First-principles data

## Nb2VFe3 (P6_3/mmc)
r2SCAN results
bulk modulus: 188 GPa

## Sc4Ni3Cu2 (C2/m)
r2SCAN results
plasma frequency: 3.67 eV
rms Fermi velocity: 3.37 ×10⁵ m/s
resistivity times mean free path: 13.4 ×10⁻¹⁶ Ω m²
lowest plasma frequency: 3.23 eV
highest plasma frequency: 3.95 eV
resistivity times mean free path along best axis: 11.4 ×10⁻¹⁶ Ω m²

## film of Ba3P2O8(0001) on aluminum nitride (11-20)
r2SCAN+rVV10 results
work of separation: 0.662 J/m²
shortest distance across: 1.91 Å
interface dipole: -3.34 eV

## CoGa2Se4 (P-3m1)
r2SCAN+rVV10 results
field gradient Vzz (Co): 2.29 ×10²¹ V/m²
field gradient's asymmetry (Co): 0.00
quadrupole coupling size (Co): 23.2 MHz
highest NQR line (Co): 4.98 MHz
field gradient Vzz (Ga): -5.66 ×10²¹ V/m²
field gradient's asymmetry (Ga): 0.00

## LuMn4Al8 (I4/mmm)
r2SCAN results
states at the Fermi level per eV per atom of its element (Lu 5d): 0.27
states at the Fermi level per eV per atom of its element (Lu 4f): 0.002
states at the Fermi level per eV per atom of its element (Mn 3d): 0.48
states at the Fermi level per eV per atom of its element (Al 3p): 0.11

## K4BaSi3O9 (Ama2)
r2SCAN results
vibrational free energy (50 K): 69 meV/atom
vibrational free energy (100 K): 67 meV/atom
vibrational free energy (200 K): 53 meV/atom
vibrational free energy (298 K): 32 meV/atom
vibrational free energy (600 K): -67 meV/atom
vibrational free energy (1000 K): -253 meV/atom

## Sn(SO4)2 (C2/c)
r2SCAN+rVV10 results
energy of formation: -1.41 eV per atom
measured: Sn(SO4)2 (phase not stated): formation enthalpy -393.4 kcal/mol (single crystal, 298 K)

## BeCdGeS2O2 (C2)
r2SCAN+D3(BJ) results
remark: doubtful: it includes the strain energy of another functional's geometry
energy of formation: -1.38 eV per atom